When an interstitial H atom (H_i) in wurtsalt ZnZrN2 is calculated with r2SCAN with HSE06 band edges, the (+1/-1) defect level above the top of the valence band is 2.30 eV and the (+1/-1) defect level below the bottom of the conduction band is 0.91 eV. We ran r2SCAN on the vacancy–N complex (VO–NO) in cassiterite (SnO2) and found that its lowest energy found at a separation of 4.12 Å relative to the nearest-neighbor pair (charge state +1) is 0.68 eV, its lowest energy found at a separation of 4.13 Å relative to the nearest-neighbor pair (charge state +1) is 0.68 eV, its lowest energy found at a separation of 4.71 Å relative to the nearest-neighbor pair (charge state +1) is 0.86 eV and its lowest energy found at a separation of 4.76 Å relative to the nearest-neighbor pair (charge state +1) is 0.80 eV. We ran PET-OMat-S (machine-learned potential) on rhombohedral IrAuCu2 in R3m (remark: without LO-TO splitting) and found that its highest-frequency Γ mode without LO–TO splitting is 239 cm^-1. When trigonal Ca2Au2AsSb in P3m1 is calculated with HSE06, the electronic density of states near the Fermi level (within about 0.2 eV) is 0.025 states/eV per atom. When ZnO(10-10) with a TiGe2 overlayer is calculated with r2SCAN, the specific interface energy γi is -1.94 J m-2. We ran r2SCAN on tetragonal KSi in I41/acd (evaluated at temperature T = 300 K) and found that its frequency below which phonons contribute 50% of κL is 36 cm^-1 and its frequency below which phonons contribute 90% of κL is 98 cm^-1. We ran r2SCAN on BaScIO6 in P312 and found that its convex hull distance ΔE_hull is 0.0 meV/atom, its cohesive energy is 4.80 eV per atom, its ρ is 4.73 g cm⁻³ and its energy of formation including the spin-orbit interaction is -2.078 eV per atom. When orthorhombic VF4 in Pmna is calculated with r2SCAN+U+rVV10, the Neel temperature is 14 K, the mean-field ordering temperature is 34 K, the Weiss temperature is -33 K, the spin wave (SW) bandwidth WSW is 18 meV and the max. magnon speed is 7.1 km s⁻¹. We ran r2SCAN+rVV10 on orthorhombic YCr2As3 in Cmcm and found that its ΔEf is -0.69 eV per atom. When Ta5Rh in Cmmm is calculated with PBEsol, the min. optical phonon freq. at Γ (imag. as negative) is 99.21 cm^-1, the λe-ph is 0.461 and the average distance an electron travels between collisions at 300 K is 6.162 nm. When trigonal PdO2 in P-3m1 is calculated with PET-MAD-S 1.6+D3(BJ) (machine-learned potential), the c44 is 26.00 GPa and the Poisson's ratio (Voigt–Reuss–Hill average) is 0.241. We ran r2SCAN on FeB-type MnB in Pnma and found that its stiffness matrix element C11 is 406 GPa, its stiffness matrix element C12 is 182 GPa, its stiffness matrix element C13 is 151 GPa, its stiffness matrix element C22 is 560 GPa, its stiffness matrix element C23 is 143 GPa and its stiffness matrix element C33 is 549 GPa. We ran r2SCAN on tetragonal ZrNi2Si2 in I4/mmm and found that its ρ is 6.48 g cm⁻³, its decomposition energy (negative if stable) is -43 meV/atom, its cohesive energy is 5.71 eV per atom and its total density of states (TDOS) at EF is 0.51 per eV per atom. When trigonal Ta2C(10-10) deposited on hexagonal AlN(10-10) is calculated with r2SCAN+rVV10, the shortest nearest-neighbour distance across the interface is 2.00 Å and the interfacial dipole is 0.544 eV. When orthorhombic Mg6TaNbN6 in Amm2 is calculated with r2SCAN, the volume is 13.1 Å³/atom. We ran r2SCAN on neutral antisite Ga on the Sc sublattice (GaSc) in tetragonal Y2ScGaN in P4/mmm (30 atoms per supercell) and found that its average displacement of first-nearest-neighbor atoms away from the defect site is 0.205 Å and its maximum host-atom displacement Δr_max is 0.354 Å. When orthorhombic InGa4Sb3Te3 in Pmm2 is calculated with r2SCAN (remark: doubtful), the CBM effective mass is 0.17 m₀. We ran r2SCAN+rVV10 with HSE06 band edges on Li replacing Cd (LiCd) in tetragonal Cd4BeSe5 in I-4 and found that its acceptor ionization energy (0/-1) is 0.09 eV and its (0/-1) defect level below the bottom of the conduction band is 1.88 eV. When trigonal Cd2HgSTe2 in P3m1 is calculated with PBEsol (remark: doubtful), the lattice thermal conductivity perpendicular to the c axis at 300 K is 1.714 W/(m·K) and the directionally averaged lattice thermal conductivity at 300 K without isotope scattering is 1.651 W/(m·K). When orthorhombic ZrSBr in Pmmn (scheme: MBD-FI, parts: layers) is calculated with HSE06+MBD-FI (on r2SCAN+rVV10's structures), the exfoliation energy at the HSE06+MBD-FI level is 15.2 meV/Å^2. We ran r2SCAN on YbPd2Al3 in P6/mmm and found that its bulk modulus B0 is 113 GPa. We ran r2SCAN on Sc5Pt4Au in P4/mmm and found that its absorption cross section per particle volume (C_abs/V) for a small sphere immersed in water, 400 to 700 nm is 32 μm²/μm³ and its absorption cross section per particle volume (C_abs/V) for a small sphere immersed in water, 700 to 1350 nm is 5.2 μm²/μm³. When orthorhombic La3TaO7 in Cmmm is calculated with r2SCAN+SOC, the hole-band spin splitting is 0.00 meV, the spin-splitting coefficient αVB is 0.00 eV Å, the SOC-induced conduction-band spin splitting is 0.00 meV and the coefficient α of the linear-in-k spin splitting in the conduction band is 0.00 eV Å. We ran r2SCAN on monoclinic NiInGe in P21/m and found that its volume is 17.6 Å³/atom.